We ran r2SCAN+U on Mn(SO2)2(AsF6)2 in Fdd2, #43 and found that its magnetic moment is 0.00 μB/formula unit.
When LaPtAgSn2 in P4/nmm, #129 is calculated with PBEsol, the magnetic moment is 0.00 μB/formula unit.
We ran r2SCAN on HfNiSi in Pnma, #62 and found that its magnetic moment is 0.00 μB/formula unit.
When Ta10Sb5As2Te in Pm is calculated with r2SCAN+rVV10, the magnetic moment is 0.00 μB/formula unit.
When Ba3Ca4Mg in P4/mmm, #123 is calculated with r2SCAN, the magnetic moment is 0.00 μB/formula unit.
We ran r2SCAN on LuYAg2 in Fm-3m and found that its magnetic moment is 0.00 μB/formula unit.
We ran r2SCAN+rVV10 on Rb2CePaSe4 in P2/m, #10 and found that its magnetic moment is 3.00 μB/formula unit.
When FeCo2O4 spinel is calculated with PBEsol (remark: other calculations of this phase find no net moment), the magnetic moment is 4.00 μB/formula unit.
When LaAuGe in P63mc, #186 is calculated with r2SCAN, the magnetic moment is 0.00 μB/formula unit.
When sodium aluminum iodide (NaAlI4) in Pnma, #62 is calculated with r2SCAN+rVV10, the magnetic moment is 0.00 μB/formula unit.
We ran BLYP on CaMnO2 in C2/m and found that its magnetic moment is 0.00 μB/formula unit.
When La2(CN2)3 in R-3c, #167 is calculated with r2SCAN, the magnetic moment is 0.00 μB/formula unit.
We ran r2SCAN+rVV10 on Sc4PtAu3Sn3Sb in R3m, #160 and found that its magnetic moment is 0.00 μB/formula unit.
When MgCo2V2O8 in C2/m, #12 is calculated with PBE+U (remark: other calculations of this phase find no net moment), the magnetic moment is 6.01 μB/formula unit.
When molybdenum triselenide (MoSe3) in P21/m, #11 is calculated with r2SCAN+rVV10, the magnetic moment is 0.00 μB/formula unit.
We ran BLYP on CrFeCoSi in F-43m and found that its magnetic moment is 3.00 μB/formula unit.